* Y2Ni3Ge in R-3m: r2SCAN bulk resistivity times mean free path along the axis where the product is largest 15.0 ×10⁻¹⁶ Ω m²
* Pb4HgSe5 in I4/mmm: r²SCAN+rVV10 bulk resistivity times mean free path along the axis where the product is largest 444 ×10⁻¹⁶ Ω m²
* La3YSe4 in Cmmm: r²SCAN+rVV10 bulk resistivity times mean free path along the axis where the product is largest 13.9 ×10⁻¹⁶ Ω m²
* Zr3Sb in I-4: r2SCAN bulk resistivity times mean free path along the axis where the product is largest 56.6 ×10⁻¹⁶ Ω m²